Within RPBE, a (311) slab of Ti5O (space group C2/c) (slab: large) is found to have a RPBE adsorption energy of CO of -3.50 eV.